compound & space group & method & result \\
\hline
monoclinic Ca1 S2 Se2 Y2 & P2/m & r2SCAN+rVV10 & C46 7.6 GPa \\
Mg2ZrZn4 & Immm & r2SCAN & C44 51.3 GPa; C55 27.5 GPa; C66 47.4 GPa \\